Computed values

With DFT (r2SCAN), we obtain for CoAlGe in P4/nmm, tetragonal (+2% isotropic strain within the (110) plane) a density of states within about 0.2 eV of the Fermi level of 0.344 states/eV per atom, a spin polarisation near the Fermi level of 19.21 %, a largest spin moment on one atom of 0.678 μB, an energy relative to the unstrained cell of 9.955 meV/atom and a mean in-plane stress, positive in tension of 5.432 GPa.
Calculations on NaBaAgVSe₄ in I4̄, tetragonal with optB88-vdW yield a density of states within about 0.2 eV of the Fermi level of 0.462 states/eV per atom, a spin polarisation near the Fermi level of 99.95 % and a largest spin moment on one atom of 1.060 μB.
With SCAN, we obtain for InSbNAs in R3m, rhombohedral a density of states within about 0.2 eV of the Fermi level of 0.375 states/eV per atom.
Calculations on Ta₂W₂Cu in I4/mmm, tetragonal with DFT (LDA) yield a density of states within about 0.2 eV of the Fermi level of 0.582 states/eV per atom.
With DFT (r2SCAN), we obtain for HfPd₂Au₆ in C2/m, monoclinic a density of states within about 0.2 eV of the Fermi level of 0.337 states/eV per atom.
With DFT (LDA), we obtain for V3AuCu in I4mm a density of states within about 0.2 eV of the Fermi level of 0.815 states/eV per atom.
Calculations on ZrPd₂In(110) surface in Fm3̄m, cubic (9.2 Å thick) with DFT (LDA) yield a density of states within about 0.2 eV of the Fermi level of 0.729 states/eV per atom.
Calculations on Ni₂CoSi in F4̄3m, cubic with DFT (PBEsol) yield a density of states within about 0.2 eV of the Fermi level of 1.085 states/eV per atom, a mean Fermi velocity of 1.877 10⁵ m/s, an elastic constant C11 of 236.1 GPa, an elastic constant C12 of 251.1 GPa and an elastic constant C44 of 130.7 GPa.
Calculations on Y3InN in Pm-3m (on the lattice of Sc3InN) with rMS-RPBEl yield a density of states within about 0.2 eV of the Fermi level of 0.296 states/eV per atom.
Calculations on ScNi₂Sb in Fm3̄m, cubic with DFT (r2SCAN) yield a density of states within about 0.2 eV of the Fermi level of 0.437 states/eV per atom and a mean Fermi velocity of 3.862 10⁵ m/s.
With TM, we obtain for L12 MnNi₃ a density of states within about 0.2 eV of the Fermi level of 0.753 states/eV per atom, a mean Fermi velocity of 3.284 10⁵ m/s, a spin polarisation near the Fermi level of 9.73 % and a largest spin moment on one atom of 3.305 μB. Experiment gives it an ordered moment of 3.18 μB (powder, for Mn, ordered, W = 0.905, neutron diffraction).
With DFT (PBEsol), we obtain for IrCo2NiGe4 in Pm a density of states within about 0.2 eV of the Fermi level of 0.475 states/eV per atom.
With hybrid DFT (HSE06), we obtain for ordered ScTe₀.₅S₀.₅ in P6₃/mmc, hexagonal a density of states within about 0.2 eV of the Fermi level of 0.227 states/eV per atom, a shear modulus (Hill average) of 52.21 GPa, a Young's modulus (Hill average) of 131.0 GPa, an elastic constant C11 of 137.4 GPa, an elastic constant C12 of 60.72 GPa and an elastic constant C13 of 60.66 GPa.
With DFT (PBEsol), we obtain for Pd4Ag in R-3m (+2% uniaxial strain along [11-20], other dimensions held) (remark: doubtful: the average over energy may be far from the value at the Fermi level itself, and can even change the other way) a density of states within about 0.2 eV of the Fermi level of 1.688 states/eV per atom.
Calculations on Ti₃Ru₂Al in P4/mmm, tetragonal with LDA (VWN) yield a density of states within about 0.2 eV of the Fermi level of 0.756 states/eV per atom.
With DFT (r2SCAN), we obtain for rhodium silicide (RhSi) in P2₁3, cubic (lattice parameters set to CoSi values) a density of states within about 0.2 eV of the Fermi level of 0.090 states/eV per atom.